Computed values

r2SCAN with HSE06 band edges run on Mg₂(BO₃)F (Pnma), Cl replacing O (Cl_O), 4c site (0.03, 0.25, 0.86), most favorable growth conditions for this defect finished: E_form (EF at midgap) = 2.13 eV
r2SCAN+rVV10 run on MoP₂O₈ (P2₁2₁2) finished: calculated electronic band gap of a single layer = 4.00 eV, calculated minimum direct band gap of the monolayer = 4.00 eV
r2SCAN+rVV10 run on Cs₅SbO (Immm) finished: size of the O NMR quadrupolar coupling CQ = 1.13 MHz, highest nuclear quadrupole resonance frequency of oxygen = 0.336 MHz
PBEsol run on Sr₂PtZn (R3m) (remark: without LO-TO splitting) finished: highest Γ-point phonon frequency = 194 cm-1
r2SCAN+rVV10 run on P21/c MoO2(10-1) on P-4m2 AlInP2(100) [zincblende (110)] (remark: this method failed a lab check: work of separation) finished: work of separation W_sep = 1.35 J/m2
r2SCAN run on MgMnPt₂ (P4/mmm) finished: ΔEf = -0.8 eV atom⁻¹
LDA run on IrSnS₄ (C2/m), 2D sheet, thickness of 4 layers finished: D(E) averaged from about 0.2 eV below to about 0.2 eV above EF = 0.657 states/eV per atom
r2SCAN+rVV10 run on C₇H₅F₂NO (P2₁) finished: average Bader charge of C = 0.43 e, average Bader charge of H = 0.19 e, average Bader charge of O = -1.25 e, average Bader charge of N = -1.34 e, average Bader charge of F = -0.69 e
HSE06 run on Zr₂NbRh (P4/mmm), Ir replacing Rh (Ir_Rh), 1-in-8 replacement finished: D(E) averaged from about 0.4 eV below to about 0.4 eV above EF = 0.761 states/eV per atom
r2SCAN run on PuRuSb (P-62m) finished: Fermi-level density of states g(EF) in the presence of SOC = 1.06 per eV per atom
r2SCAN with HSE06 band edges run on β-Sr₂SiO₄, C replacing O (C_O), Wyck. 4e, frac. coords [0.35, 0.23, 0.82] (remark: further charges may be stable) finished: trap level Et − Ev (+4/+2) = 2.01 eV, trap depth Ec − Et (+4/+2) = 4.33 eV, trap level Et − Ev (+2/0) = 2.43 eV, trap depth Ec − Et (+2/0) = 3.91 eV, trap level Et − Ev (0/−1) = 3.56 eV, trap depth Ec − Et (0/−1) = 2.77 eV
HSE06 run on Rb₂NaP (P6₃/mmc), +1.5% (0001) biaxial strain, out-of-plane dimension fixed finished: mean NN distance = 3.346 Å, distance from rubidium to the closest atom in its first coordination shell = 3.589 Å, maximum distance from Rb to its first-shell neighbors = 3.832 Å
r2SCAN run on MgPd₂ (C2/m) finished: first-neighbor distance r(Mg–Pd) = 2.68 Å, shortest Pd–Pd distance = 2.73 Å
r2SCAN run on CaIn6Sn5 (Immm) finished: worst-axis ρ0λ = 16.1 ×10⁻¹⁶ Ω m²
r2SCAN run on YPdGa₆ (P4/mmm) finished: Im ε_inter at ħω = 0.5 eV = 102, Im ε_inter at ħω = 0.75 eV = 52, Im ε_inter at ħω = 1 eV = 36, Im ε_inter at ħω = 1.25 eV = 31, Im ε_inter at ħω = 1.5 eV = 29, Im ε_inter at ħω = 2 eV = 27
HSE12 run on Ti2Rh3 (I4/mmm), (001) surface, 7.5 Å film finished: D(E) averaged from about 0.2 eV below to about 0.2 eV above EF = 0.632 states/eV per atom
HSE06 + SOC run on In4As3P (P-43m), holes finished: Seebeck coefficient (1e+18 cm⁻³ doping, 300 K) = 444 uV/K, Seebeck coefficient (1e+19 cm⁻³ doping, 300 K) = 253 uV/K, Seebeck coefficient (1e+20 cm⁻³ doping, 300 K) = 102 uV/K, Seebeck coefficient (1e+21 cm⁻³ doping, 300 K) = 39 uV/K
r2SCAN run on Sm₂Ni₂Si₂I (P4̄m2) finished: ΔEf = -1.0 eV atom⁻¹
r2SCAN run on CaIr₂ZnSi (P4/nmm), 193Ir Mössbauer effect finished: average Mössbauer isomer shift (IS) referenced to iridium metal = 0.71 mm/s
HSE06 run on MgV₅O₁₂ (C2) finished: calculated E_gap = 0.7 eV
r2SCAN+rVV10 run on C2/c Y2GeO5(20-1) on Cc Ga2Se3(010) finished: work of separation W_sep = 0.876 J/m2, minimum distance across the interface d_min = 1.86 Å, dipole-induced potential shift at the interface = -1.20 eV
r2SCAN with HSE06 band edges run on thoreaulite (SnTa₂O₆), Sn vacancy (V_Sn) (remark: further charges may be stable) finished: trap level Et − Ev (−1/−2) = 0.62 eV, trap depth Ec − Et (−1/−2) = 2.42 eV
r2SCAN+U run on EuMoF₆ (R3̄) finished: reflectance (λ = 450 nm) = 4 %, reflectance (λ = 550 nm) = 4 %, reflectance (λ = 633 nm) = 3 %, reflectance (λ = 650 nm) = 3 %
HSE06 + SOC run on CaCuScSeS₂ (Cmcm) finished: thermoelectric power of the undoped crystal parallel to the a axis at 900 K = -151 uV/K, b-axis Seebeck coefficient αb (undoped, T = 900 K) = -741 uV/K, intrinsic Scc(900 K) = 514 uV/K
r2SCAN run on MgAu₃Zn₃ (R3̄) finished: DOS(EF) = 0.25 per eV per atom
PBEsol run on InGa₂AlPN₃ (Pmm2) finished: cell volume per atom = 14 A^3/atom
r2SCAN run on GeSiN₂O (Cc) finished: ΔEf = -1.3 eV atom⁻¹
r2SCAN run on PdCuAl2 (Fm-3m) finished: Im ε_inter at ħω = 0.5 eV = 8.6, Im ε_inter at ħω = 0.75 eV = 2.0, Im ε_inter at ħω = 1 eV = 0.92, Im ε_inter at ħω = 1.25 eV = 1.6, Im ε_inter at ħω = 1.5 eV = 3.0, Im ε_inter at ħω = 2 eV = 22
r2SCAN run on Ca₂UPuP₄ (P2/m) finished: calculated total gap width in the non-metallic spin channel = 0.96 eV
r2SCAN run on Ti₂VRh₉ (P4/mmm) finished: Im ε_inter at ħω = 0.5 eV = 38, Im ε_inter at ħω = 0.75 eV = 39, Im ε_inter at ħω = 1 eV = 59, Im ε_inter at ħω = 1.25 eV = 50, Im ε_inter at ħω = 1.5 eV = 64, Im ε_inter at ħω = 2 eV = 48
r2SCAN+rVV10 run on C₁₆H₁₂N₂S₄ (P1̄) finished: C 2p orbital occupancy per atom = 2.8, normalized first moment of the occupied C 2p projected density of states about the VBM = -5.46 eV, H 1s orbital occupancy per atom = 0.7, normalized first moment of the occupied H 1s projected density of states about the VBM = -6.25 eV, N 2p orbital occupancy per atom = 3.4, normalized first moment of the occupied N 2p projected density of states about the VBM = -5.37 eV
r2SCAN run on Ca₄Al₅Si₆ (Cmc2₁) finished: worst-axis ρ0λ = 96.5 ×10⁻¹⁶ Ω m²